{"compound": "Pb3STe2", "space_group": "P-3m1, no. 164", "method": "DFT-PBEsol", "volume of the unit cell [Å³]": 183.9, "number of formula units Z": 1}
{"compound": "IrCuZn6", "space_group": "P4/mmm, no. 123", "method": "DFT-r2SCAN", "cell volume [Å³]": 107.1, "number of formula units Z": 1}
{"compound": "Pb2C", "space_group": "I-4m2", "method": "DFT-HSE06", "volume of the unit cell (12 atoms) [Å³]": 295.4}
{"compound": "KNiRuBr6", "space_group": "P312, no. 149", "method": "r²SCAN+U+rVV10", "volume of the unit cell (Z = 1) [Å³]": 265.1}
{"compound": "Mg3ZnO2(NO3)(OH)3", "space_group": "P21, no. 4", "method": "r²SCAN+rVV10", "unit cell volume [Å³]": 301.1, "number of atoms in the cell": 32, "volume per atom [Å³]": 9.410}
{"compound": "Ni2SeS", "space_group": "P-6m2, no. 187", "method": "PET-OMat-S (machine-learned potential)", "volume of the unit cell [Å³]": 57.60, "number of atoms in the cell": 4}
{"compound": "KLi4Eu2Sb4", "space_group": "Immm, no. 71", "method": "DFT-r2SCAN", "unit cell volume [Å³]": 573.8, "number of formula units Z": 2}
{"compound": "Ti6GaC", "space_group": "R-3, no. 148", "method": "DFT-r2SCAN", "volume of the unit cell (hexagonal axes) [Å³]": 372.7, "number of formula units Z": 3}
{"compound": "NbTa2VC4", "space_group": "P4/mmm, no. 123", "method": "DFT-PBE", "volume of the unit cell [Å³]": 86.37, "number of formula units Z": 1}
{"compound": "Ba2MgO3", "space_group": "Immm, no. 71", "method": "BEEF-vdW", "unit cell volume [Å³]": 212.5, "number of atoms in the cell": 12}
{"compound": "SrDy2O4", "space_group": "Pnma, no. 62", "method": "r²SCAN+rVV10", "conventional cell volume [Å³]": 404.3, "number of formula units Z": 4}
{"compound": "rocksalt NaBr", "method": "DFT-PBE", "conventional cell volume (Z = 4) [Å³]": 219.9}